First-principles data

According to r2SCAN with HSE06 band edges, O vacancy in Sr6CaHf(BO3)6 (space group R-3) (site 18f at 0.01 0.26 0.19) has a spectral width of the emission at T = 300 K (h⁺ capture, initial q = 0) of 0.88 eV.
According to SCAN, bismuth iron oxide (BiFeO3) (space group P4mm) has a calculated Eg of 1.55 eV.
According to MACE-MPA-0 (machine-learned potential), La2Mg2Sb2O (space group I4/mmm) has a cell volume per atom of 23.9 Å³ per atom.
According to r²SCAN, CaNiRuP2 (space group I-4m2) has a shear modulus of elasticity of 74.7 GPa, an elastic modulus (E) of 183 GPa, a Poisson's coefficient ν of 0.23, a calculated density of 5.79 g/cm3, a bulk modulus of elasticity of 106 GPa and a universal anisotropy index A^U of 0.31.